DFT results

Sc2HfAlC in P4/mmm by r²SCAN -> N(E_F) with SOC 0.37 per eV per atom, cohesion energy calculated with SO coupling 5.71 eV per atom
CoIr2Ge4 in C2/m by r²SCAN -> N(E_F) with SOC 0.46 per eV per atom